Li2SrSiO4 in P3121, temperature: 900, bands: hse06, doping: 19 | Boltzmann transport with scattering in proportion to the density of states (r2SCAN's bands fitted to HSE06's, with spin-orbit coupling) | Seebeck coefficient with 10¹⁹ electrons per cm³ at 900 K, with scattering in proportion to the density of states -329 μV/K | Seebeck coefficient with 10¹⁹ holes per cm³ at 900 K, with scattering in proportion to the density of states 628 μV/K